compound	symmetry	case	functional	remark	result	expt.
Ti4Co2Pt3	P-3m1	-	DFT (r2SCAN)	-	formation energy -0.69 eV per atom	-
magnesite (magnesium carbonate)	R-3c	-	PBE+D3	of the electrons alone, at long wavelengths	index of refraction (n) 1.67; Δn 0.194	refractive index = 1.634 (calcite type, geometric mean of ordinary (twice) and extraordinary indices), size of the birefringence = 0.208 (magnesite, single crystal)
MgHgCd2S4	I-42m	Li on Hg's site, in the growth that favours it most	r2SCAN+rVV10 with HSE06 band edges	further charges may be stable	formation energy at the VBM for charge state +1 1.30 eV; formation energy at the VBM for charge state 0 1.20 eV; formation energy at the VBM for charge state -1 1.50 eV	-
Ca2SnTe3	Immm	-	r2SCAN + spin-orbit coupling	The undoped crystal's own electrons and holes change the coefficient by 10 μV/K or more up to 10¹⁸ per cm³ at 900 K, and the second set's often at heavier doping and lower temperature too. Those values hang on the gap, and on giving electrons and holes the same relaxation time. r2SCAN usually makes a gap too narrow. HSE06 gives these bands a gap of 1.51 eV	Seebeck coefficient at zero doping and T = 600 K -404 μV/K; Seebeck coefficient at zero doping and T = 900 K -284 μV/K	-
Rb2PtS2	Immm	(0 1 0) facet, top layer S, then Rb2Pt, from the bulk band edges	r2SCAN+rVV10	-	surface EA 3.06 eV	-
SrBi3CuS6	Pmc2_1	-	DFT (r2SCAN)	-	square root of the per-axis mean-square displacement (MSD) of Sr at 0 K 0.045 angstrom; square root of the per-axis mean-square displacement (MSD) of Bi at 0 K 0.039 angstrom; square root of the per-axis mean-square displacement (MSD) of Cu at 0 K 0.056 angstrom; square root of the per-axis mean-square displacement (MSD) of S at 0 K 0.054 angstrom	-
NaHoCl4	P2/c	-	r2SCAN+rVV10 shifted to the HSE06 gap	-	n(0) 1.70; high-frequency dielectric constant 2.90; refractive index at 589 nm 1.73; long-wavelength birefringence 0.028; birefringence Δn at 589 nm 0.030; ν_d 42	-
YMgIn2	P4/mmm	-	DFT (r2SCAN)	-	450 nm reflectance 64 %; 550 nm reflectance 68 %; 633 nm reflectance 66 %; 650 nm reflectance 65 %	-